Computed values

| crystal | symmetry | theory | unit cell volume (16 atoms) [Å³] | volume per atom [Å³] |
|---|---|---|---|---|
| SnHgCu₂S₄ | I-42m, tetragonal | WC | 339.8 | 21.24 |